DFT results

We ran r2SCAN meta-GGA on MgNiCuIn (F-43m, cubic) and found that its imaginary part of the interband dielectric function at 3 eV is 9.9 and its imaginary part of the interband dielectric function at 5 eV is 7.5.
When TiPtGa (Cm, monoclinic) is calculated with r2SCAN meta-GGA, the Ti–Pt nearest-neighbor distance is 2.52 Å and the Pt–Ga nearest-neighbor distance is 2.55 Å.
When O vacancy in Ca4Al2Si2O11 (C2) (site 4c at 0.22 0.23 0.99) is calculated with r²SCAN with HSE06 band edges (remark: further charges may be stable), the ZPL energy for hole capture by the +1 charge state is 3.67 eV, the structural relaxation energy after a defect of charge +1 captures a hole is 1.60 eV, the average phonon energy for hole capture in charge state +1 is 67 meV, the lower bound to the Huang-Rhys S factor for hole capture at a centre in charge state +1 is 23.8, the classical activation energy for non-radiative capture of a hole by the defect with charge +1 is 0.67 eV and the luminescence peak if a centre of charge +1 captures a hole radiatively is 2.07 eV.
We ran HSE06 hybrid DFT on dicalcium stannate (Imma, orthorhombic) and found that its theoretical direct band gap is 4.21 eV, its bandgap calculated with spin–orbit coupling (SOC) is 3.74 eV and its theoretical direct gap Eg,dir with spin-orbit coupling included is 4.20 eV. Measurements on Ca2SnO4 (Pbam) find a band gap of 5.05 eV.
We ran r2SCAN meta-GGA on SnPbHgO2Cl2 (Cm, monoclinic) and found that its crystallographic density Dx is 6.791 g/cm^3, its mean distance to the closest neighbouring atom is 2.395 Å, its lattice parameter a is 11.90 Å, its unit-cell parameter b is 3.863 Å, its unit-cell parameter c is 8.154 Å and its conventional-cell β is 124.8 deg.
We ran diffusion Monte Carlo on cohesion (with LDA's fixed nodes) on NaSb3O4I2 (Amm2, orthorhombic) and found that its atomisation energy per atom calculated with diffusion QMC is 3.50 eV per atom.
When YScNiPt (F-43m, cubic) is calculated with r2SCAN meta-GGA, the bare conduction-electron plasma energy Ep is 5.99 eV, the lowest plasmon energy ħω_pl is 12.28 eV, the −Re(ε)/Im(ε) at a wavelength of 633 nm is 0.38, the αs (opaque sample) is 40 %, the luminous transmittance of a 10 nm thick film is 45 % and the average interband ε₂ between 800 and 2500 nm is 14.
We ran r2SCAN meta-GGA on calcium pyrovanadate (P-1, triclinic) and found that its % change in a per 1% change in cell volume is 0.26, its percent change in lattice parameter b per 1% change in volume is 0.45 and its percent c-axis strain at 1% volumetric strain is 0.39.
When Ca3Au2Zn (P4/mmm, tetragonal) is calculated with r2SCAN meta-GGA, the imaginary part of the interband dielectric function at 0.5 eV is 28, the imaginary part of the interband dielectric function at 0.75 eV is 15, the imaginary part of the interband dielectric function at 1 eV is 6.5, the imaginary part of the interband dielectric function at 1.25 eV is 4.3, the imaginary part of the interband dielectric function at 1.5 eV is 3.7 and the imaginary part of the interband dielectric function at 2 eV is 3.1.
When Ba2Sr2BiSbO (I4mm, tetragonal) is calculated with HSE06 hybrid DFT, the optical permittivity ε_opt is 7.77, the index of refraction is 2.79, the double refraction is 0.188, the below-gap reflectance is 0.223 and the electronic polarizability αe is 38.5 Å³ per formula unit.
When Sn2SiTe6 (P1, triclinic) is calculated with r²SCAN+rVV10, the crystallographic density Dx is 5.92 g/cm^3, the ΔE vs. competing phases is 32 meV atom⁻¹, the cohesive energy per atom is 3.11 eV per atom and the electronic DOS g(EF) is 0.25 per eV per atom.
When indium(II) oxide (I4/mmm, tetragonal) is calculated with mBEEF, the volume per atom is 18.4 Å³/atom.